DFT results

Formula, Symmetry, System, Theory, Direction-averaged surface stress (tensile positive) [N/m]
Al2Ge2Sr(0001) slab, P-3m1, "Al-terminated, with Ge beneath", r2SCAN, 0.3
Al2B2Co3(110) slab, Cmmm, "Al-terminated, with B beneath", r2SCAN, -0.5
BaHf2F11, Ibam, "(010) surface, ending in F over 2 F", r2SCAN, 0.2
B2CNi2Yb(101) slab, I4/mmm, "terminated by a half-occupied layer of Yb, with Ni beneath", r2SCAN, 0.7
C2Cr3Mo2(010) slab, C2/m, "C2Cr3Mo2-terminated, with C2Cr3Mo2 beneath", r2SCAN, 2.8
CaCoN3(001) slab, C2/m, "N-terminated, with N beneath", r2SCAN, -0.3
Au2BaSb2(11-2) slab, P21/m, "Au-terminated, with Sb beneath", r2SCAN+rVV10, 0.7
CaGe2Pt(001) slab, Cmcm, "terminated by a half-occupied layer of CaGe2, with Ge beneath", r2SCAN, 0.6
Ru4Ti3Zn(0001) slab, R-3m, "terminated by a half-occupied layer of Zn, with Ru beneath", r2SCAN, 2.0
ScNiGa2, Cmcm, "(010) surface, ending in Sc over 2 Ga", r2SCAN, 0.5
Au2Nb(10-11) slab, P6/mmm, "Au-terminated, with Nb beneath", r2SCAN, 2.8
Ag2SSe2Sn(100) slab, Cmc21, "Se-terminated, with Ag beneath", r2SCAN+rVV10, 0.1
Ca2InPd3(10-11) slab, R-3m, "terminated by a half-occupied layer of Pd, with Ca beneath", r2SCAN, 0.9
KMo3Te3(10-10) slab, P63/m, "Te-terminated, with K, Te and Mo beneath", r2SCAN+rVV10, 0.2
CoLa4Mg(110) slab, F-43m, "terminated by 2 La (out of 5 La), with Co, 3 La (out of 5 La) and Mg beneath", r2SCAN, 0.3
HfPV(210) slab, Pnma, "P-terminated, with Hf beneath", r2SCAN, 1.8